tetragonal Ca₂Pt₃Al₄Si in P4̄m2, tetragonal; DFT (r2SCAN); reflectance (λ = 450 nm) 59 %; reflectance (λ = 550 nm) 70 %; reflectance (λ = 633 nm) 61 %; reflectance (λ = 650 nm) 59 %
hexagonal SrNi₆Ge₄ in P6̄m2, hexagonal; DFT (r2SCAN); reflectance (λ = 450 nm) 44 %; reflectance (λ = 550 nm) 53 %; reflectance (λ = 633 nm) 56 %; reflectance (λ = 650 nm) 56 %
orthorhombic Ba₂MgIr₄Si₄ in Cmcm, orthorhombic; DFT (r2SCAN); reflectance (λ = 450 nm) 41 %; reflectance (λ = 550 nm) 43 %; reflectance (λ = 633 nm) 45 %; reflectance (λ = 650 nm) 46 %
tetragonal Y₂RuAg₂ in I4/mmm, tetragonal; DFT (r2SCAN); reflectance (λ = 450 nm) 42 %; reflectance (λ = 550 nm) 48 %; reflectance (λ = 633 nm) 57 %; reflectance (λ = 650 nm) 56 %
tetragonal LaPdAuGe₂ in P4/nmm, tetragonal; DFT (r2SCAN); reflectance (λ = 450 nm) 46 %; reflectance (λ = 550 nm) 51 %; reflectance (λ = 633 nm) 48 %; reflectance (λ = 650 nm) 49 %
Zr6MoTe2 in P-62m; DFT (r2SCAN); reflectance (λ = 450 nm) 51 %; reflectance (λ = 550 nm) 52 %; reflectance (λ = 633 nm) 57 %; reflectance (λ = 650 nm) 57 %
rhombohedral HfZn₃ in R3̄m, rhombohedral; DFT (r2SCAN); reflectance (λ = 450 nm) 45 %; reflectance (λ = 550 nm) 54 %; reflectance (λ = 633 nm) 56 %; reflectance (λ = 650 nm) 57 %
monoclinic Ca₄RhN in C2/c, monoclinic; DFT (r2SCAN); reflectance (λ = 450 nm) 32 %; reflectance (λ = 550 nm) 34 %; reflectance (λ = 633 nm) 42 %; reflectance (λ = 650 nm) 42 %